LiTi4N5 (I4/m) by DFT-PBEsol => bulk modulus 265 GPa
Ac3SnN (Pm-3m) by r2SCAN+rVV10 => reflectance (450 nm) 47 %, reflectance (550 nm) 45 %, reflectance (633 nm) 51 %, reflectance (650 nm) 50 %
V2ICl5 (P1) by r2SCAN+U+rVV10 shifted to the HSE06 gap => computed onset above band gap 0.05 eV, onset of direct absorption at 10 per μm 2.54 eV, direct absorption at 589 nm 0.00 per μm, efficiency of an ideal solar cell 0.5 μm thick by direct absorption 12.5 %
BeGeP2 (I-42d), H interstitial defect by r2SCAN with HSE06 band edges => transition level above valence band (+1/-1) 1.28 eV, transition level below conduction band (+1/-1) 0.34 eV
YPSe3S (P-1), (0 1 1) surface plane, Se (out of YSe) termination above Se, P, Y (out of YSe) and S, from the bulk band edges by r2SCAN+rVV10 => surface ionization energy 6.19 eV
As2Se3 (P21/m) by DFT-HSE06 => computed least direct gap 1.06 eV [experiment: As2Se3 (phase not stated): smallest direct gap 2.0 eV (single crystal, 300 K, optical absorption)]
ZrIr5 (Cmmm) by DFT-r2SCAN => mean Bader charge (Zr) 1.86 e, mean Bader charge (Ir) -0.37 e
KS3 (P21/c) by r2SCAN+rVV10 => nearest neighbours (S–S) 2.03 Å, nearest neighbours (K–S) 3.10 Å
MnHf3Se6 (R-3) by DFT-r2SCAN => states at Fermi level with spin-orbit coupling 0.30 per eV per atom
Mn3Co (Immm) by DFT-r2SCAN => states at the Fermi level 0.49 per eV per atom
La2NiRh3Si4 (P-4m2) by DFT-r2SCAN => states at the Fermi level per eV per atom of its element (La 5d) 0.75, states at the Fermi level per eV per atom of its element (La 4f) 0.088, states at the Fermi level per eV per atom of its element (Ni 3d) 0.79, states at the Fermi level per eV per atom of its element (Rh 4d) 0.57, states at the Fermi level per eV per atom of its element (Si 3p) 0.46
ZnRuO4 (P2/c), absolute temperature 300 K by DFT-r2SCAN => lattice thermal conductivity 5.1 W/(m K), isotopically pure lattice thermal conductivity 5.2 W/(m K), lattice thermal conductivity in 100 nm grains 3.9 W/(m K), lattice thermal diffusivity 1.7 mm²/s, isochoric heat capacity 2.98 MJ/(m³ K), heat capacity weighted anharmonic linewidth percent of frequency 2.5
Sc3In3ZrSe8 (R-3m), Zr on Sc's site, in the growth that favours it most by r2SCAN+rVV10 with HSE06 band edges => formation energy with Fermi level at valence band top (charge +1) 0.30 eV, formation energy with Fermi level at valence band top (charge 0) 0.25 eV
Y8SiTe3Se3 (R-3m) by r2SCAN+rVV10 => width of hyperbolic range 0.00 eV, mean interband ε2 from 800 to 2500 nm 21
ScAl2Sn (I4/mmm) by DFT-r2SCAN => states at the Fermi level per eV per atom of its element (Sc 3d) 0.58, states at the Fermi level per eV per atom of its element (Al 3p) 0.19, states at the Fermi level per eV per atom of its element (Sn 5s) 0.031, states at the Fermi level per eV per atom of its element (Sn 5p) 0.15
IrInSn2 (Cmcm) by DFT-r2SCAN => formation energy -0.16 eV per atom
ZrTi8Si15O48 (P1) by r2SCANh => volume 11.8 Å³ per atom
Ti2FeSb (P21/m) by DFT-r2SCAN => field gradient Vzz (Fe) -3.30 ×10²¹ V/m², field gradient's asymmetry (Fe) 0.68, field gradient Vzz (Sb) 9.43 ×10²¹ V/m², field gradient's asymmetry (Sb) 0.15, quadrupole coupling size (Sb) 124 MHz, highest NQR line (Sb) 37.0 MHz
Cs2MnF5 (P4/mmm) by r2SCAN+U => density 3.97 g/cm³, energy above competing phases -28 meV/atom
ScTaFe2 (Fm-3m) by DFT-r2SCAN => states at the Fermi level 0.36 per eV per atom
MgAl2S4 (Pnma), Mg vacancy, optimal growth conditions for forming the defect by r2SCAN with HSE06 band edges (remark: further charges may be stable) => formation energy with Fermi level in mid gap 0.91 eV
LiNbF6 (R-3), electrons as charge carriers by r2SCAN + SOC (remark: The electrons are so heavy that they may hop rather than move in bands, which the calculation assumes) => Seebeck coefficient at 900 K (doping 1e+18 per cm³) -916 μV/K, Seebeck coefficient at 900 K (doping 1e+19 per cm³) -718 μV/K, Seebeck coefficient at 900 K (doping 1e+20 per cm³) -519 μV/K, Seebeck coefficient at 900 K (doping 1e+21 per cm³) -319 μV/K
ZrTi2Ta6 (C2/m) by SOGGA11 => volume 18.9 Å³ per atom
GdTaC2 (R-3m) by DFT-r2SCAN => formation energy -0.54 eV per atom